orthorhombic ZrHfTiO (space group Immm, orthorhombic) / HSE06 / unit cell volume (Z = 4) 255.9 Å³